When Co$_{Ru}^{0}$ (8-fold site) in rhombohedral Ru$_2$CoNi$_2$Al$_3$ (space group R3m) (32 atoms per supercell) is calculated with DFT (r2SCAN), the mean outward shift of the defect site's first shell of neighbours is -0.036 Å and the largest shift of a host atom is 0.057 Å.

When V$_{Ba}^{0}$ in tetragonal BaMg$_2$AgGa (space group I4mm) (25 atoms per supercell) is calculated with DFT (r2SCAN), the mean outward shift of the defect site's first shell of neighbours is -0.035 Å and the largest shift of a host atom is 0.144 Å.